{"formula": "AgAuSe₂ (001)", "sg": "P4₂/mmc, no. 131", "xc": "r2SCAN meta-GGA", "surface energy [J/m2]": 0.34}